{"formula": "ThIn", "sg": "Cmcm", "xc": "DFT-r2SCAN", "remark": "the magnetic order is undecided", "energetic preference for ferromagnetism over the lowest-lying alternative ordering [meV per magnetic atom]": 3.2}
{"formula": "L11 PtCu", "sg": "R-3m", "xc": "MACE-MPA-0 (machine-learned potential)", "lowest q = 0 optical phonon frequency ν_opt (minus sign if imaginary) [cm^-1]": 100.8}